Calculated properties

DFT (r2SCAN) run on orthorhombic YZn₃ (#62) finished: electrical resistivity due to phonon scattering at 300 K in the direction of highest conductivity, calculated with r²SCAN = 29.93 μΩ cm, r2SCAN electrical resistivity anisotropy ratio (max/min) = 1.73, electrical resistivity due to phonon scattering at 77 K, calculated with Ziman's formula and the r2SCAN functional = 6.75 μΩ cm, temperature coefficient of the phonon-limited resistivity at 300 K in r2SCAN = 0.351 % per K, electron mean free time in the Drude model at 300 K = 9.5 fs, r2SCAN plasma frequency = 3.75 eV
DFT (r2SCAN) run on orthorhombic Ni₅P₂Pr (#71) finished: electrical resistivity due to phonon scattering at 300 K in the direction of highest conductivity, calculated with r²SCAN = 44.89 μΩ cm
DFT (r2SCAN) run on monoclinic C₃Nb₂Ti₂ (#12) finished: electrical resistivity due to phonon scattering at 300 K in the direction of highest conductivity, calculated with r²SCAN = 20.63 μΩ cm
DFT (r2SCAN) run on orthorhombic B₄ScTa (#71) finished: electrical resistivity due to phonon scattering at 300 K in the direction of highest conductivity, calculated with r²SCAN = 6.65 μΩ cm, r2SCAN electrical resistivity anisotropy ratio (max/min) = 1.15, electrical resistivity due to phonon scattering at 77 K, calculated with Ziman's formula and the r2SCAN functional = 0.54 μΩ cm, temperature coefficient of the phonon-limited resistivity at 300 K in r2SCAN = 0.501 % per K, τ_Drude (300 K, r2SCAN) = 34.1 fs, r2SCAN plasma frequency = 4.51 eV
DFT (r2SCAN) run on tetragonal Al₂MoZn (#139) finished: electrical resistivity due to phonon scattering at 300 K in the direction of highest conductivity, calculated with r²SCAN = 13.31 μΩ cm, r2SCAN electrical resistivity anisotropy ratio (max/min) = 1.19, resistivity due to phonon scattering at 77 K, calculated with Ziman's formula = 1.34 μΩ cm, temperature coefficient of the phonon-limited resistivity at 300 K in r2SCAN = 0.408 % per K, τ_Drude (300 K, r2SCAN) = 83.1 fs, r2SCAN plasma frequency = 2.05 eV
DFT (r2SCAN) run on tetragonal Al₂LaPd₂ (#129) finished: electrical resistivity due to phonon scattering at 300 K in the direction of highest conductivity, calculated with r²SCAN = 41.04 μΩ cm
DFT (r2SCAN) run on CuGa3 (Immm) finished: electrical resistivity due to phonon scattering at 300 K in the direction of highest conductivity, calculated with r²SCAN = 10.51 μΩ cm